Computed values

With r2SCAN, we obtain for Ca2GaSi in Amm2, No. 38 a conventional cell volume of 199.8 Å³, a number of formula units Z of 2 and a volume per atom of 24.97 Å³.